DFT results

Ba2Ir2S5 (Pca21) by PET-MAD, harmonic, on a structure that the potential relaxed and DFT didn't → ratio of the lowest phonon gap's upper edge to its lower (1 if there is no gap) by a learned potential 1.02, zero-point energy by a learned potential 39.0 meV per atom, vibrational entropy at 298 K by a learned potential 271.8 J/(mol K)